DFT results

* La₂Be₂O₅ (C2/c), electron carriers: HSE06 with spin–orbit coupling Seebeck coefficient at 600 K (doping 1e+18 per cm³) -729 μV/K, Seebeck coefficient at 600 K (doping 1e+19 per cm³) -531 μV/K, Seebeck coefficient at 600 K (doping 1e+20 per cm³) -333 μV/K, Seebeck coefficient at 600 K (doping 1e+21 per cm³) -141 μV/K
* CsTmS₂ (R3̄m), p-type carriers: r2SCAN with spin–orbit coupling Seebeck coefficient at 600 K (doping 1e+18 per cm³) 656 μV/K, Seebeck coefficient at 600 K (doping 1e+19 per cm³) 459 μV/K, Seebeck coefficient at 600 K (doping 1e+20 per cm³) 271 μV/K, Seebeck coefficient at 600 K (doping 1e+21 per cm³) 131 μV/K
* double perovskite Sr₂CaWO₆ (P2₁/c), electron carriers: HSE06 with spin–orbit coupling Seebeck coefficient at 600 K (doping 1e+18 per cm³) -691 μV/K, Seebeck coefficient at 600 K (doping 1e+19 per cm³) -494 μV/K, Seebeck coefficient at 600 K (doping 1e+20 per cm³) -304 μV/K, Seebeck coefficient at 600 K (doping 1e+21 per cm³) -143 μV/K
* Cu₂MgTiSe₄ (I4̄2m), p-type carriers: r2SCAN with spin–orbit coupling (remark: The undoped crystal's own electrons and holes change the coefficient by 10 μV/K or more up to 10¹⁸ per cm³ at 600 K and up to 10¹⁹ at 900 K, and the second set's often at heavier doping and lower temperature too. Those values hang on the gap, and on giving electrons and holes the same relaxation time. r2SCAN usually makes a gap too narrow. HSE06 gives these bands a gap of 1.71 eV) Seebeck coefficient at 600 K (doping 1e+18 per cm³) 768 μV/K, Seebeck coefficient at 600 K (doping 1e+19 per cm³) 583 μV/K, Seebeck coefficient at 600 K (doping 1e+20 per cm³) 385 μV/K, Seebeck coefficient at 600 K (doping 1e+21 per cm³) 193 μV/K
* BaCa(SO₄)₂ (P3̄m1), electron carriers: r2SCAN with spin–orbit coupling Seebeck coefficient at 600 K (doping 1e+18 per cm³) -534 μV/K, Seebeck coefficient at 600 K (doping 1e+19 per cm³) -337 μV/K, Seebeck coefficient at 600 K (doping 1e+20 per cm³) -155 μV/K, Seebeck coefficient at 600 K (doping 1e+21 per cm³) -40 μV/K
* Ag₂HgSiTe₃Se (Cm), p-type carriers: HSE06 with spin–orbit coupling Seebeck coefficient at 600 K (doping 1e+18 per cm³) 497 μV/K, Seebeck coefficient at 600 K (doping 1e+19 per cm³) 306 μV/K, Seebeck coefficient at 600 K (doping 1e+20 per cm³) 158 μV/K, Seebeck coefficient at 600 K (doping 1e+21 per cm³) 79 μV/K
* CsBa2Nb3O10 (P4/mmm), electrons: r2SCAN with spin–orbit coupling Seebeck coefficient at 600 K (doping 1e+18 per cm³) -492 μV/K, Seebeck coefficient at 600 K (doping 1e+19 per cm³) -294 μV/K, Seebeck coefficient at 600 K (doping 1e+20 per cm³) -103 μV/K
* Pb2OF2 (P42/nmc), holes: HSE06 with spin–orbit coupling Seebeck coefficient at 600 K (doping 1e+18 per cm³) 795 μV/K, Seebeck coefficient at 600 K (doping 1e+19 per cm³) 597 μV/K, Seebeck coefficient at 600 K (doping 1e+20 per cm³) 399 μV/K, Seebeck coefficient at 600 K (doping 1e+21 per cm³) 204 μV/K
* SrBi₂O₄ (C2/m), p-type carriers: HSE06 with spin–orbit coupling Seebeck coefficient at 600 K (doping 1e+18 per cm³) 755 μV/K, Seebeck coefficient at 600 K (doping 1e+19 per cm³) 556 μV/K, Seebeck coefficient at 600 K (doping 1e+20 per cm³) 359 μV/K, Seebeck coefficient at 600 K (doping 1e+21 per cm³) 166 μV/K
* Ag₂HgGeS₄ (Pc), p-type carriers: r2SCAN with spin–orbit coupling (remark: The undoped crystal's own electrons and holes change the coefficient by 10 μV/K or more up to 10¹⁹ per cm³ at 900 K, and the second set's often at heavier doping and lower temperature too. Those values hang on the gap, and on giving electrons and holes the same relaxation time. r2SCAN usually makes a gap too narrow. HSE06 gives these bands a gap of 1.54 eV) Seebeck coefficient at 600 K (doping 1e+18 per cm³) 679 μV/K, Seebeck coefficient at 600 K (doping 1e+19 per cm³) 483 μV/K, Seebeck coefficient at 600 K (doping 1e+20 per cm³) 291 μV/K, Seebeck coefficient at 600 K (doping 1e+21 per cm³) 129 μV/K
* Ag₂HgSnTeS₃ (Cm), electron carriers: HSE06 with spin–orbit coupling Seebeck coefficient at 600 K (doping 1e+18 per cm³) -321 μV/K, Seebeck coefficient at 600 K (doping 1e+19 per cm³) -146 μV/K, Seebeck coefficient at 600 K (doping 1e+20 per cm³) -50 μV/K
* Ca4Ta2O9 (P-3c1), holes: r2SCAN with spin–orbit coupling (remark: The holes are so heavy that they may hop rather than move in bands, which the calculation assumes) Seebeck coefficient at 600 K (doping 1e+18 per cm³) 833 μV/K, Seebeck coefficient at 600 K (doping 1e+19 per cm³) 635 μV/K, Seebeck coefficient at 600 K (doping 1e+20 per cm³) 436 μV/K, Seebeck coefficient at 600 K (doping 1e+21 per cm³) 234 μV/K
* Ba₅Sn₃ (I4/mcm), electron carriers: HSE06 with spin–orbit coupling Seebeck coefficient at 600 K (doping 1e+18 per cm³) 41 μV/K, Seebeck coefficient at 600 K (doping 1e+19 per cm³) 38 μV/K, Seebeck coefficient at 600 K (doping 1e+21 per cm³) -61 μV/K